Calculated properties

LaAlTa$_2$O$_8$ (space group Cmmm) by MS1 → unit cell volume 300.7 Å³, number of formula units Z 2
BaTbAgTe$_3$ (space group Cmcm) by DFT-r2SCAN → volume of the conventional unit cell (24 atoms) 789.1 Å³
MgHgS$_2$ (space group Pmn2$_1$) by r2SCAN-L → unit-cell volume 179.5 Å³, number of formula units Z 2
Sr$_2$LaNbO$_6$ (space group R3) by DFT-r2SCAN → cell volume V (hexagonal axes, 30 atoms) 460.5 Å³, volume per atom 15.35 Å³
Ba6AsTe2At3 (space group C2/m) by r2SCAN+rVV10 → unit-cell volume 1039 Å³, number of atoms in the cell 24
Zr$_2$Rh$_6$B (space group Fm-3m) by vdW-DF3-opt1 → unit cell volume (36 atoms) 511.9 Å³, volume per atom 14.22 Å³
CsMg$_4$As$_3$ (space group P4/mmm) by rSCAN → unit cell volume 216.1 Å³, number of formula units Z 1
diamond-cubic Ge by DFT-PBE → volume of the unit cell 191.7 Å³, number of atoms in the cell 8